Simulation summary

tetragonal V$_3$B$_2$ (space group P4/mbm, No. 127), biaxially strained by +1.6% in the (001) plane
functional: r2SCAN
perpendicular strain ε$_⊥$ along the (001) normal: -1.002 %

tetragonal MgYScPt$_2$ (space group I-4m2, No. 119), biaxially strained by +1% in the (001) plane
functional: r2SCAN
perpendicular strain ε$_⊥$ along the (001) normal: -0.893 %